| compound | space group | functional | density of states at the Fermi energy [per eV per atom] |
|---|---|---|---|
| orthorhombic Hf2Rh3Ir3 | Pmmm | r2SCAN | 0.72 |
| tetragonal Mg3ZrNi4 | P4/mmm | r2SCAN | 0.44 |
| tetragonal CeBi2Cu2O4S2 | I4/mmm | r2SCAN | 0.46 |
| tetragonal La2Ni4PtGe3 | P-4m2 | r2SCAN | 0.71 |
| Sr2MgReO6 | I4/m | r2SCAN | 0.36 |
| tetragonal Ir2CrAl | I4/mmm | r2SCAN | 0.40 |
| tetragonal HfPt2Cu | P4/mmm | r2SCAN | 0.23 |
| hexagonal Pd6BiSb2 | P-62m | r2SCAN | 0.61 |
| tetragonal YHfAl | P4/nmm | r2SCAN | 0.84 |
| monoclinic Pd2PtAu2 | C2/m | r2SCAN | 0.99 |
| tetragonal Mn2Pt8P | P4/mmm | r2SCAN | 0.57 |
| orthorhombic SrIrO3 | Cmcm | r2SCAN | 0.27 |
| hexagonal Ti5Ga3 | P6_3/mcm | r2SCAN | 0.47 |
| tetragonal YInBi | I4/mmm | r2SCAN+rVV10 | 0.46 |
| monoclinic MnPd2Au6 | C2/m | r2SCAN | 0.27 |
| triclinic Ca2La3NpN6 | P-1 | r2SCAN | 0.008 |
| orthorhombic CaMg2In | Pmmn | r2SCAN | 0.35 |
| TiTaPt2 | P4/mmm | r2SCAN | 0.69 |
| monoclinic CuRhTe4 | P2/m | r2SCAN+rVV10 | 0.33 |
| Y2AgGa9 | P4/mmm | r2SCAN | 0.26 |
| tetragonal Ta4FeP | P4/mcc | r2SCAN | 0.46 |
| Yb4Rh7As6 | Im-3m | r2SCAN | 1.45 |
| Cu2NiGeTe4 | I-42m | r2SCAN+rVV10 | 0.57 |
| orthorhombic BiCoSe | Pmn2_1 | r2SCAN | 0.18 |
| monoclinic TiTa2Te6 | C2/m | r2SCAN+rVV10 | 0.61 |
| tetragonal FeRhPd2 | P4mm | r2SCAN | 0.60 |
| orthorhombic Ca3La3Ge4 | Amm2 | r2SCAN | 0.39 |
| cubic FeRh2Zn | Fm-3m | r2SCAN | 0.37 |
| tetragonal La5Ru2Sn | I4/mcm | r2SCAN | 1.06 |
| trigonal BaLaZn2Si2 | P-3m1 | r2SCAN | 0.57 |
| orthorhombic Zr3SiC | Cmcm | r2SCAN | 0.52 |
| orthorhombic Sr3MgRh3 | Cmcm | r2SCAN | 0.39 |